{"compound": "Co2FeB2", "space_group": "P4/mbm", "method": "GGA-PBEsol", "orbital moment of the most magnetic element [μB]": 0.033, "Poisson's ratio (Hill average)": 0.350, "longitudinal speed of sound in a polycrystal [km/s]": 7.264, "transverse speed of sound in a polycrystal [km/s]": 3.485, "elastic Debye temperature [K]": 578.7}